r2SCAN+rVV10 run on CuO₅SbZr (#9) finished: conventional cell volume = 1472 Å³, number of atoms in the cell = 128, volume per atom = 11.50 Å³
DFT-r2SCAN run on LaAg5In2 (P21/m) finished: conventional cell volume = 1677 Å³, number of atoms in the cell = 80